Hf2Ni2Ir2ZnAl (space group #115)
functional: r2SCAN
11 component of the elastic stiffness tensor in Voigt notation: 289 GPa
12 component of the elastic stiffness tensor in Voigt notation: 114 GPa
13 component of the elastic stiffness tensor in Voigt notation: 191 GPa
33 component of the elastic stiffness tensor in Voigt notation: 211 GPa
44 component of the elastic stiffness tensor in Voigt notation: 87.5 GPa
66 component of the elastic stiffness tensor in Voigt notation: 12.2 GPa

Y2Au2Al3 (space group C2/m)
functional: r2SCAN
44 component of the elastic stiffness tensor in Voigt notation: 72.8 GPa
55 component of the elastic stiffness tensor in Voigt notation: 46.8 GPa
66 component of the elastic stiffness tensor in Voigt notation: 63.9 GPa
15 component of the elastic stiffness tensor in Voigt notation: 1.1 GPa
25 component of the elastic stiffness tensor in Voigt notation: -4.6 GPa
35 component of the elastic stiffness tensor in Voigt notation: 2.5 GPa

Fe2Pt (space group #71)
functional: r2SCAN
44 component of the elastic stiffness tensor in Voigt notation: 98.9 GPa
55 component of the elastic stiffness tensor in Voigt notation: 80.0 GPa
66 component of the elastic stiffness tensor in Voigt notation: 104 GPa

Sc2Zr2CBi2 (space group #139)
functional: r2SCAN
11 component of the elastic stiffness tensor in Voigt notation: 164 GPa
12 component of the elastic stiffness tensor in Voigt notation: 46.0 GPa
13 component of the elastic stiffness tensor in Voigt notation: 38.4 GPa
33 component of the elastic stiffness tensor in Voigt notation: 164 GPa
44 component of the elastic stiffness tensor in Voigt notation: 21.6 GPa
66 component of the elastic stiffness tensor in Voigt notation: 21.3 GPa

MgPdAuIn (space group F-43m)
functional: r2SCAN
11 component of the elastic stiffness tensor in Voigt notation: 129 GPa
12 component of the elastic stiffness tensor in Voigt notation: 106 GPa
44 component of the elastic stiffness tensor in Voigt notation: 58.4 GPa

BiMn2O2(PO4) (space group #62)
functional: r2SCAN+U
11 component of the elastic stiffness tensor in Voigt notation: 107 GPa
12 component of the elastic stiffness tensor in Voigt notation: 49.0 GPa
13 component of the elastic stiffness tensor in Voigt notation: 65.6 GPa
22 component of the elastic stiffness tensor in Voigt notation: 226 GPa
23 component of the elastic stiffness tensor in Voigt notation: 78.8 GPa
33 component of the elastic stiffness tensor in Voigt notation: 167 GPa

Cu2MoO4(SeO3) (space group #14)
functional: r2SCAN+rVV10
11 component of the elastic stiffness tensor in Voigt notation: 66.5 GPa
12 component of the elastic stiffness tensor in Voigt notation: 37.0 GPa
13 component of the elastic stiffness tensor in Voigt notation: 48.7 GPa
22 component of the elastic stiffness tensor in Voigt notation: 105 GPa
23 component of the elastic stiffness tensor in Voigt notation: 52.6 GPa
33 component of the elastic stiffness tensor in Voigt notation: 190 GPa

La2MgPt4Si3 (space group #115)
functional: r2SCAN
11 component of the elastic stiffness tensor in Voigt notation: 211 GPa
12 component of the elastic stiffness tensor in Voigt notation: 77.5 GPa
13 component of the elastic stiffness tensor in Voigt notation: 115 GPa
33 component of the elastic stiffness tensor in Voigt notation: 191 GPa
44 component of the elastic stiffness tensor in Voigt notation: 58.3 GPa
66 component of the elastic stiffness tensor in Voigt notation: 16.3 GPa

Ba5In4 (space group C2/m)
functional: r2SCAN
46 component of the elastic stiffness tensor in Voigt notation: 0.5 GPa

TiV5 (space group #2)
functional: r2SCAN
24 component of the elastic stiffness tensor in Voigt notation: -0.1 GPa
25 component of the elastic stiffness tensor in Voigt notation: -0.4 GPa
26 component of the elastic stiffness tensor in Voigt notation: -16.1 GPa
34 component of the elastic stiffness tensor in Voigt notation: 0.8 GPa
35 component of the elastic stiffness tensor in Voigt notation: -1.1 GPa
36 component of the elastic stiffness tensor in Voigt notation: 5.8 GPa

BaSrV4N8 (space group #162)
functional: r2SCAN
11 component of the elastic stiffness tensor in Voigt notation: 188 GPa
12 component of the elastic stiffness tensor in Voigt notation: 80.2 GPa
13 component of the elastic stiffness tensor in Voigt notation: 53.4 GPa
33 component of the elastic stiffness tensor in Voigt notation: 128 GPa
44 component of the elastic stiffness tensor in Voigt notation: 40.9 GPa
15 component of the elastic stiffness tensor in Voigt notation: -7.6 GPa

Ba2AuSi2 (space group #12)
functional: r2SCAN
11 component of the elastic stiffness tensor in Voigt notation: 68.1 GPa
12 component of the elastic stiffness tensor in Voigt notation: 29.9 GPa
13 component of the elastic stiffness tensor in Voigt notation: 24.2 GPa
22 component of the elastic stiffness tensor in Voigt notation: 79.5 GPa
23 component of the elastic stiffness tensor in Voigt notation: 26.1 GPa
33 component of the elastic stiffness tensor in Voigt notation: 76.8 GPa

BaNiS2 (space group #63)
functional: r2SCAN
44 component of the elastic stiffness tensor in Voigt notation: 16.2 GPa
55 component of the elastic stiffness tensor in Voigt notation: 22.1 GPa
66 component of the elastic stiffness tensor in Voigt notation: 31.6 GPa

Mg6PtAg5 (space group #65)
functional: r2SCAN
44 component of the elastic stiffness tensor in Voigt notation: 56.9 GPa
55 component of the elastic stiffness tensor in Voigt notation: 56.3 GPa
66 component of the elastic stiffness tensor in Voigt notation: 13.7 GPa

C12H12Cl4N2O2Pu (space group #2)
functional: r2SCAN+rVV10
11 component of the elastic stiffness tensor in Voigt notation: 38.3 GPa
12 component of the elastic stiffness tensor in Voigt notation: 15.3 GPa
13 component of the elastic stiffness tensor in Voigt notation: 16.0 GPa
22 component of the elastic stiffness tensor in Voigt notation: 26.5 GPa
23 component of the elastic stiffness tensor in Voigt notation: 17.1 GPa
33 component of the elastic stiffness tensor in Voigt notation: 24.6 GPa

Sc2Zn3In3 (space group #47)
functional: r2SCAN
11 component of the elastic stiffness tensor in Voigt notation: 130 GPa
12 component of the elastic stiffness tensor in Voigt notation: 48.9 GPa
13 component of the elastic stiffness tensor in Voigt notation: 50.0 GPa
22 component of the elastic stiffness tensor in Voigt notation: 132 GPa
23 component of the elastic stiffness tensor in Voigt notation: 52.7 GPa
33 component of the elastic stiffness tensor in Voigt notation: 129 GPa

Ag2Al2Te3Se (space group #5)
functional: r2SCAN+rVV10 and r2SCAN
46 component of the elastic stiffness tensor in Voigt notation: -0.9 GPa

YCoGe (space group #129)
functional: r2SCAN
11 component of the elastic stiffness tensor in Voigt notation: 179 GPa
12 component of the elastic stiffness tensor in Voigt notation: 26.1 GPa
13 component of the elastic stiffness tensor in Voigt notation: 60.4 GPa
33 component of the elastic stiffness tensor in Voigt notation: 153 GPa
44 component of the elastic stiffness tensor in Voigt notation: 48.3 GPa
66 component of the elastic stiffness tensor in Voigt notation: 71.7 GPa

tusionite (MnSn(BO3)2)
functional: r2SCAN+U
11 component of the elastic stiffness tensor in Voigt notation: 323 GPa
12 component of the elastic stiffness tensor in Voigt notation: 118 GPa
13 component of the elastic stiffness tensor in Voigt notation: 95.0 GPa
33 component of the elastic stiffness tensor in Voigt notation: 182 GPa
44 component of the elastic stiffness tensor in Voigt notation: 56.7 GPa
14 component of the elastic stiffness tensor in Voigt notation: 18.2 GPa

AgIn (space group #11)
functional: r2SCAN
44 component of the elastic stiffness tensor in Voigt notation: 25.3 GPa
55 component of the elastic stiffness tensor in Voigt notation: 6.9 GPa
66 component of the elastic stiffness tensor in Voigt notation: 18.4 GPa
15 component of the elastic stiffness tensor in Voigt notation: 3.1 GPa
25 component of the elastic stiffness tensor in Voigt notation: -3.2 GPa
35 component of the elastic stiffness tensor in Voigt notation: 3.1 GPa

NiP2O6 (space group #15)
functional: r2SCAN+U
44 component of the elastic stiffness tensor in Voigt notation: 60.6 GPa
55 component of the elastic stiffness tensor in Voigt notation: 56.0 GPa
66 component of the elastic stiffness tensor in Voigt notation: 66.2 GPa
15 component of the elastic stiffness tensor in Voigt notation: 6.4 GPa
25 component of the elastic stiffness tensor in Voigt notation: -7.6 GPa
35 component of the elastic stiffness tensor in Voigt notation: -25.5 GPa

Sc2CoNi (space group #123)
functional: r2SCAN
11 component of the elastic stiffness tensor in Voigt notation: 194 GPa
12 component of the elastic stiffness tensor in Voigt notation: 73.7 GPa
13 component of the elastic stiffness tensor in Voigt notation: 63.6 GPa
33 component of the elastic stiffness tensor in Voigt notation: 191 GPa
44 component of the elastic stiffness tensor in Voigt notation: 56.5 GPa
66 component of the elastic stiffness tensor in Voigt notation: 60.4 GPa

SrCa2YTe4 (space group #10)
functional: r2SCAN+rVV10
46 component of the elastic stiffness tensor in Voigt notation: 14.6 GPa

YAgTeSe (space group #4)
functional: r2SCAN+rVV10
44 component of the elastic stiffness tensor in Voigt notation: 40.1 GPa
55 component of the elastic stiffness tensor in Voigt notation: 28.5 GPa
66 component of the elastic stiffness tensor in Voigt notation: 28.9 GPa
15 component of the elastic stiffness tensor in Voigt notation: -0.5 GPa
25 component of the elastic stiffness tensor in Voigt notation: 2.7 GPa
35 component of the elastic stiffness tensor in Voigt notation: -3.5 GPa

Ca2CuSn2 (space group #12)
functional: r2SCAN
46 component of the elastic stiffness tensor in Voigt notation: 2.4 GPa

Y3C (space group #71)
functional: r2SCAN+rVV10
44 component of the elastic stiffness tensor in Voigt notation: 48.2 GPa
55 component of the elastic stiffness tensor in Voigt notation: 16.0 GPa
66 component of the elastic stiffness tensor in Voigt notation: 48.2 GPa

C14H16N2O2S (space group #2)
functional: r2SCAN+rVV10
45 component of the elastic stiffness tensor in Voigt notation: -0.7 GPa
46 component of the elastic stiffness tensor in Voigt notation: 1.9 GPa
56 component of the elastic stiffness tensor in Voigt notation: 1.3 GPa

BaEuMgSb2 (space group #36)
functional: r2SCAN+rVV10
11 component of the elastic stiffness tensor in Voigt notation: 81.2 GPa
12 component of the elastic stiffness tensor in Voigt notation: 31.6 GPa
13 component of the elastic stiffness tensor in Voigt notation: 24.4 GPa
22 component of the elastic stiffness tensor in Voigt notation: 67.2 GPa
23 component of the elastic stiffness tensor in Voigt notation: 17.0 GPa
33 component of the elastic stiffness tensor in Voigt notation: 45.3 GPa

BaSr2RhO6 (space group #14)
functional: r2SCAN
44 component of the elastic stiffness tensor in Voigt notation: 33.8 GPa
55 component of the elastic stiffness tensor in Voigt notation: 43.2 GPa
66 component of the elastic stiffness tensor in Voigt notation: 34.2 GPa
15 component of the elastic stiffness tensor in Voigt notation: -1.5 GPa
25 component of the elastic stiffness tensor in Voigt notation: -12.9 GPa
35 component of the elastic stiffness tensor in Voigt notation: 13.7 GPa

C7H14CuN4S2 (space group #4)
functional: r2SCAN+rVV10
11 component of the elastic stiffness tensor in Voigt notation: 23.9 GPa
12 component of the elastic stiffness tensor in Voigt notation: 9.7 GPa
13 component of the elastic stiffness tensor in Voigt notation: 8.4 GPa
22 component of the elastic stiffness tensor in Voigt notation: 19.4 GPa
23 component of the elastic stiffness tensor in Voigt notation: 9.6 GPa
33 component of the elastic stiffness tensor in Voigt notation: 25.7 GPa

MnPd3Pt3 (space group #148)
functional: r2SCAN
11 component of the elastic stiffness tensor in Voigt notation: 305 GPa
12 component of the elastic stiffness tensor in Voigt notation: 160 GPa
13 component of the elastic stiffness tensor in Voigt notation: 147 GPa
33 component of the elastic stiffness tensor in Voigt notation: 324 GPa
44 component of the elastic stiffness tensor in Voigt notation: 60.7 GPa
14 component of the elastic stiffness tensor in Voigt notation: -14.2 GPa

BaCu4P2 (space group #65)
functional: r2SCAN
11 component of the elastic stiffness tensor in Voigt notation: 158 GPa
12 component of the elastic stiffness tensor in Voigt notation: 60.8 GPa
13 component of the elastic stiffness tensor in Voigt notation: 17.6 GPa
22 component of the elastic stiffness tensor in Voigt notation: 108 GPa
23 component of the elastic stiffness tensor in Voigt notation: 53.2 GPa
33 component of the elastic stiffness tensor in Voigt notation: 154 GPa